DFT results

## hexagonal Mg3PtGa3Ge2 [P-62m]
LDA results
unit-cell volume: 152.5 Å³
number of atoms in the cell: 9

## SrLaCo [Cmcm]
HSEsol results
volume of the conventional unit cell: 381.3 Å³
number of formula units Z: 4